First-principles data

compound  space group  measured  theory  result
InN  F-43m  band gap = 0.61 eV (zincblende, direct)  GW (G₀W₀@HSE06)  calculated Eg^dir 0.61 eV; quasiparticle weight at the valence band maximum 0.71; spectral weight of the quasiparticle peak at the CBM 0.76
SrGdCuTe3  Cmcm, orthorhombic  -  DFT-HSE06  calculated Eg^dir 1.48 eV; calculated energy gap including spin-orbit interaction 0.96 eV
Y2S2BrCl  Pmm2, orthorhombic  -  DFT-HSE06  calculated Eg^dir 3.88 eV; calculated energy gap including spin-orbit interaction 3.86 eV
PbCuF4  I4/mcm  -  DFT-PBEsol  calculated Eg^dir 1.00 eV
SnSiSe3  C2/m, monoclinic  -  DFT-HSE06  calculated Eg^dir 1.48 eV
TcCl4  Pbca  -  DFT-HSE06  calculated Eg^dir 2.70 eV
Hg2Ge2AsP3  C2  -  r2SCANh  calculated Eg^dir 0.59 eV; calculated energy gap including spin-orbit interaction 0.57 eV; volumetric mass density 6.48 g/cm^3; energy relative to competing phases 16 meV/atom
Cs2TlCuBr5  Cmc21, orthorhombic  -  r2SCAN+U+rVV10  calculated Eg^dir 0.25 eV; calculated energy gap including spin-orbit interaction 0.23 eV